Simulation summary

Within r2SCAN+U, Na<sub>5</sub>CoO<sub>2</sub>(CO<sub>3</sub>) (P2, monoclinic) is found to have an electric field gradient V<sub>zz</sub> at Co of -1.64 ×10²¹ V/m², an asymmetry parameter of the electric field gradient at Co of 0.77, a magnitude of e²qQ/h at the Co site of 16.6 MHz, a highest pure quadrupole resonance frequency of cobalt of 3.33 MHz, an electric field gradient V<sub>zz</sub> at C of 3.23 ×10²¹ V/m² and an asymmetry parameter of the electric field gradient at C of 0.07. Within r2SCAN+rVV10, SrCoSb<sub>2</sub> (P2<sub>1</sub>/m, monoclinic) is found to have an electric field gradient V<sub>zz</sub> at Sr of -1.37 ×10²¹ V/m², an asymmetry parameter of the electric field gradient at Sr of 0.28, a magnitude of e²qQ/h at the Sr site of 10.1 MHz, a highest pure quadrupole resonance frequency of strontium of 1.67 MHz, an electric field gradient V<sub>zz</sub> at Co of 1.82 ×10²¹ V/m² and an asymmetry parameter of the electric field gradient at Co of 0.41.